SnP3 [R-3m] was studied in HSE06 with spin–orbit coupling, where its undoped Seebeck coefficient at 300 K equals 2 μV K⁻¹, its undoped Seebeck coefficient at 600 K equals 5 μV K⁻¹ and its undoped Seebeck coefficient at 900 K equals 7 μV K⁻¹.
Within HSE06 with spin–orbit coupling, defect chalcopyrite CdIn2Te4 is found to have an undoped Seebeck coefficient at 900 K of -429 μV K⁻¹.
PtS4F [P-1] was studied in r²SCAN with spin–orbit coupling, where its undoped Seebeck coefficient at 900 K equals 96 μV K⁻¹.
CdBeTe2 [Pmn21] was studied in r²SCAN with spin–orbit coupling, where its S_a (undoped, 900 K) equals 478 μV K⁻¹, its intrinsic b-axis thermopower at 900 K equals -1033 μV K⁻¹ and its S_c (undoped, 900 K) equals 200 μV K⁻¹.
Ca2In2O5 [Ima2] was studied in r²SCAN with spin–orbit coupling, where its S_a (undoped, 900 K) equals -957 μV K⁻¹, its intrinsic b-axis thermopower at 900 K equals -384 μV K⁻¹ and its S_c (undoped, 900 K) equals -14 μV K⁻¹.
CuGaSeS [Cc] was studied in r²SCAN with spin–orbit coupling (remark: The undoped crystal's own electrons and holes change the coefficient by 10 μV/K or more up to 10¹⁸ per cm³ at 900 K, and the second set's often at heavier doping and lower temperature too. Those values hang on the gap, and on giving electrons and holes the same relaxation time. r2SCAN usually makes a gap too narrow. HSE06 gives these bands a gap of 1.72 eV), where its intrinsic Seebeck coefficient along the direction of highest electrical conductivity at 600 K equals -379 μV K⁻¹, its intrinsic Seebeck coefficient along the direction of highest electrical conductivity at 900 K equals -290 μV K⁻¹, its intrinsic Seebeck coefficient along the second most conductive axis at 600 K equals -563 μV K⁻¹, its intrinsic Seebeck coefficient along the second most conductive axis at 900 K equals -412 μV K⁻¹, its 600 K undoped thermopower along the axis of third-highest σ equals -653 μV K⁻¹ and its 900 K undoped thermopower along the axis of third-highest σ equals -367 μV K⁻¹.
GaSe2 [P1] was studied in r²SCAN with spin–orbit coupling (remark: The undoped crystal's own electrons and holes change the coefficient by 10 μV/K or more up to 10¹⁸ per cm³ at 900 K, and the second set's often at heavier doping and lower temperature too. Those values hang on the gap, and on giving electrons and holes the same relaxation time. r2SCAN usually makes a gap too narrow. HSE06 gives these bands a gap of 1.57 eV), where its undoped Seebeck coefficient at 600 K equals -611 μV K⁻¹ and its undoped Seebeck coefficient at 900 K equals -437 μV K⁻¹.
Within HSE06 hybrid DFT, SmAgPb [P63mc] is found to have a S_a (undoped, 300 K) of -13 μV K⁻¹, a S_a (undoped, 600 K) of -21 μV K⁻¹, a S_a (undoped, 900 K) of -24 μV K⁻¹, a S_c (undoped, 300 K) of -21 μV K⁻¹, a S_c (undoped, 600 K) of -37 μV K⁻¹ and a S_c (undoped, 900 K) of -46 μV K⁻¹.
ZrTe5 [Cm] was studied in r²SCAN with spin–orbit coupling (remark: The undoped crystal's own electrons and holes change the coefficient by 10 μV/K or more up to 10¹⁸ per cm³ at 300 K, up to 10¹⁹ at 600 K and up to 10²⁰ at 900 K, and the second set's often at heavier doping and lower temperature too. Those values hang on the gap, and on giving electrons and holes the same relaxation time. r2SCAN usually makes a gap too narrow. HSE06 gives these bands a gap of 0.29 eV), where its 300 K undoped thermopower along the axis of third-highest σ equals -105 μV K⁻¹, its 600 K undoped thermopower along the axis of third-highest σ equals -81 μV K⁻¹ and its 900 K undoped thermopower along the axis of third-highest σ equals -48 μV K⁻¹.
Within HSE06 with spin–orbit coupling, ZnSnAsP [I212121] is found to have an undoped Seebeck coefficient at 600 K of -627 μV K⁻¹ and an undoped Seebeck coefficient at 900 K of -378 μV K⁻¹.
Hg2Ge2AsP3 [C2] was studied in HSE06 with spin–orbit coupling, where its undoped Seebeck coefficient at 300 K equals -523 μV K⁻¹, its undoped Seebeck coefficient at 600 K equals -295 μV K⁻¹ and its undoped Seebeck coefficient at 900 K equals -197 μV K⁻¹.
Within r²SCAN with spin–orbit coupling, Fe3Al2Si4 [Cmcm] (remark: The undoped crystal's own electrons and holes change the coefficient by 10 μV/K or more up to 10²¹ per cm³ at 300 K, up to 10²¹ at 600 K and up to 10²¹ at 900 K, and the second set's often at heavier doping and lower temperature too. Those values hang on the overlap, and on giving electrons and holes the same relaxation time) is found to have an undoped Seebeck coefficient at 300 K of 0 μV K⁻¹, an undoped Seebeck coefficient at 600 K of 2 μV K⁻¹ and an undoped Seebeck coefficient at 900 K of 5 μV K⁻¹.
Within r²SCAN with spin–orbit coupling, beta-Cd3TeO6 (remark: The undoped crystal's own electrons and holes change the coefficient by 10 μV/K or more up to 10¹⁸ per cm³ at 900 K, and the second set's often at heavier doping and lower temperature too. Those values hang on the gap, and on giving electrons and holes the same relaxation time. r2SCAN usually makes a gap too narrow. HSE06 gives these bands a gap of 2.44 eV) is found to have an undoped Seebeck coefficient at 900 K of -665 μV K⁻¹.
Within r²SCAN with spin–orbit coupling, ScPSe2S2 [P-1] is found to have an intrinsic Seebeck coefficient along the direction of highest electrical conductivity at 900 K of -180 μV K⁻¹, an intrinsic Seebeck coefficient along the second most conductive axis at 900 K of -710 μV K⁻¹ and a 900 K undoped thermopower along the axis of third-highest σ of 593 μV K⁻¹.
Within r²SCAN with spin–orbit coupling, SrGaAsO [P63mc] is found to have a S_a (undoped, 900 K) of -630 μV K⁻¹.
Within r²SCAN with spin–orbit coupling, BaAl2Te4 [Cccm] is found to have a S_a (undoped, 900 K) of -416 μV K⁻¹, an intrinsic b-axis thermopower at 900 K of -483 μV K⁻¹ and a S_c (undoped, 900 K) of -571 μV K⁻¹.